Computed values

Within MACE-MPA-0 (machine-learned potential), trigonal PbZn$_{5}$S$_{3}$Se$_{3}$ (P3m1) is found to have a conventional cell volume of 290.1 Å³ and a number of atoms in the cell of 12.
Within DFT-r2SCAN, rhombohedral CaBi$_{2}$GeO$_{6}$ (R3) is found to have a volume of the conventional unit cell (hexagonal axes, Z = 3) of 407.8 Å³.
Within PET-OMat-S (machine-learned potential), monoclinic Sb$_{2}$RuFeO$_{6}$ (C2/m) is found to have a unit cell volume of 265.7 Å³ and a number of formula units Z of 2.
Within RPBE, delta-HfN is found to have a unit-cell volume (8 atoms) of 95.79 Å³.
Within DFT-r2SCAN, Y2BiCl (P63/mmc) is found to have a cell volume of 212.1 Å³ and a number of atoms in the cell of 8.
tetragonal UNiCuSi$_{2}$ (I-4m2) was studied in DFT-r2SCAN, where its conventional cell volume equals 153.4 Å³ and its number of formula units Z equals 2.
Within DFT-r2SCAN, fluorite CdF2 (Fm-3m) is found to have a unit cell volume (12 atoms) of 156.5 Å³.
Ta2Sn3Se10 (P-3m1) was studied in r²SCAN+D3(BJ), where its unit cell volume equals 368.3 Å³ and its number of formula units Z equals 1.
rhombohedral Nb$_{3}$V$_{3}$As$_{2}$ (R32) was studied in DFT-r2SCAN, where its unit cell volume (hexagonal axes) equals 360.3 Å³ and its number of atoms in the cell equals 24.
RbI (F-43m) was studied in DFT (LDA), where its unit-cell volume (Z = 4) equals 507.4 Å³.
orthorhombic K$_{2}$RhP$_{2}$ (Cmcm) was studied in r²SCAN+rVV10, where its volume of the unit cell equals 470.4 Å³ and its number of atoms in the cell equals 20.
Within DFT (LDA), niningerite (MgS) is found to have a conventional cell volume of 138.0 Å³ and a number of formula units Z of 4.
face-centered cubic Nb was studied in revPBE, where its cell volume V (4 atoms) equals 75.65 Å³ and its volume per atom equals 18.91 Å³.
tetragonal MnRh$_{5}$In$_{4}$ (P4/mmm) was studied in DFT-r2SCAN, where its cell volume V (Z = 1) equals 159.8 Å³ and its volume per atom equals 15.98 Å³.
rhombohedral TiGeO$_{3}$ (R-3) was studied in r²SCAN+rVV10, where its unit cell volume (hexagonal axes) equals 413.7 Å³, its number of formula units Z equals 6 and its volume per atom equals 13.79 Å³.
Within DFT-PBEsol, MnZrO3 (R3c) (remark: not the ground state) is found to have a unit cell volume (hexagonal axes) of 360.1 Å³, a number of atoms in the cell of 30 and a volume per atom of 12.00 Å³.
orthorhombic LuH$_{2}$(BH$_{4}$) (Pban) was studied in r²SCAN+D4, where its cell volume (Z = 2) equals 127.8 Å³.
Within DFT-r2SCAN, rock salt RbF (Fm-3m) is found to have a unit cell volume (Z = 4) of 179.0 Å³.
Within DFT-r2SCAN, Sr3N2 (R-3c) is found to have a volume of the conventional unit cell (hexagonal axes, 30 atoms) of 675.9 Å³.
Within MACE-MPA-0 (machine-learned potential), orthorhombic Mg$_{3}$TaN$_{3}$ (Cmcm) is found to have a cell volume V (Z = 4) of 366.5 Å³.
Within r²SCAN+U+rVV10, orthorhombic MnClF (Pmn2$_{1}$) is found to have a unit-cell volume of 99.84 Å³, a number of formula units Z of 2 and a volume per atom of 16.64 Å³.
Within DFT-HSE06, monoclinic Mg$_{4}$SiS$_{6}$ (Cc) is found to have a conventional cell volume (44 atoms) of 952.2 Å³.
Within rigid-ion Morse (force field), orthorhombic Si$_{3}$GeO$_{8}$ (Pmm2) is found to have a volume of the unit cell of 206.9 Å³, a number of atoms in the cell of 24 and a volume per atom of 8.621 Å³.
Within PET-OMAD-S (machine-learned potential), hexagonal Ti$_{2}$PdAgAl$_{2}$ (P-6m2) is found to have a cell volume of 92.86 Å³ and a number of atoms in the cell of 6.
Within DFT-HSE06, orthorhombic Sr$_{2}$ZnO$_{3}$ (Cmc2$_{1}$) is found to have a conventional cell volume of 412.1 Å³, a number of atoms in the cell of 24 and a volume per atom of 17.17 Å³.
K2Au2ZrTe4 (C222) was studied in SevenNet-l3i5 (machine-learned potential), where its conventional cell volume (Z = 2) equals 624.6 Å³.
Within DFT-r2SCAN, orthorhombic CaNiGa$_{2}$ (Cmcm) is found to have a unit cell volume (16 atoms) of 287.4 Å³.
Within r²SCAN+U, triclinic FeV$_{2}$(PO$_{4}$)$_{3}$ (P-1) is found to have a unit cell volume (36 atoms) of 433.1 Å³.
Within DFT-r2SCAN, tetragonal Cs$_{2}$TeCl$_{4}$I$_{2}$ (I4/mmm) is found to have a cell volume of 679.7 Å³ and a number of atoms in the cell of 18.
monoclinic SrMo$_{2}$O$_{7}$ (P2$_{1}$/c) was studied in DFT-r2SCAN, where its unit-cell volume (40 atoms) equals 828.0 Å³.
Within DFT-r2SCAN, SnGe4 (R3m) is found to have a volume of the conventional unit cell (hexagonal axes) of 757.3 Å³ and a number of formula units Z of 6.
Within r²SCAN+D3(BJ), CH4N2Te (P21212) is found to have a unit cell volume of 219.5 Å³ and a number of formula units Z of 2.